Rb₂NaP (space group P6₃/mmc, #194)
functional: BLYP
unit cell volume: 298.4 Å³
number of formula units Z: 2

Mg2YNi2 (space group I4/mmm)
functional: HSE
unit cell volume (Z = 2): 182.7 Å³
volume per atom: 18.27 Å³

Mg2STe (space group P-4m2)
functional: MS0
conventional cell volume (4 atoms): 111.2 Å³

SnSiO₄ (space group Cmmm, #65)
functional: r²SCAN
volume of the unit cell: 118.2 Å³
number of formula units Z: 2
volume per atom: 9.850 Å³